Computed values

orthorhombic Ra2TlN (Cmcm, No. 63) by r²SCAN+rVV10 → magnetic moment 0.00 μB/formula unit
RbVBr3 (P63/mmc) by PBEsol0 (remark: other calculations of this phase find no net moment) → total spin moment 3.0 μB per formula unit
trigonal Sr2NiF6 (P-3m1, No. 164) by DFT-HSE06 (remark: another spin order may be lower) → total magnetic moment 2.00 μB/formula unit
trigonal MgSiF6 (magnesium silicofluoride) (P312, No. 149) by r²SCAN0 → total magnetic moment 0.00 μB/formula unit
tetragonal Cu2BeSiS4 (I-42m, No. 121) by DFT-r2SCAN → magnetic moment per formula unit 0.00 μB
tetragonal Ag2ScInTe4 (I-42m, No. 121) by r²SCAN+rVV10 → net magnetic moment 0.00 μB/formula unit
trigonal Fe2Mn (P-3m1, No. 164) by MS0 (remark: another spin order may be lower) → total spin moment 4.96 μB per formula unit
cubic UTa3 (Fm-3m, No. 225) by DFT-r2SCAN → total spin moment per formula unit 0.00 μB